Computed values

Crystal  Symmetry  Theory  Result
AgBr6K2Ni  I4/m, No. 87  r2SCAN+U+rVV10  minimum Ni–Br interatomic distance 2.51 Å; minimum Ag–Br interatomic distance 2.62 Å; minimum K–Br interatomic distance 3.35 Å
Br6Cs2K3Rb  C2/m, No. 12  r2SCAN+rVV10  minimum K–Br interatomic distance 3.27 Å; minimum Rb–Br interatomic distance 3.46 Å; minimum Cs–Br interatomic distance 3.53 Å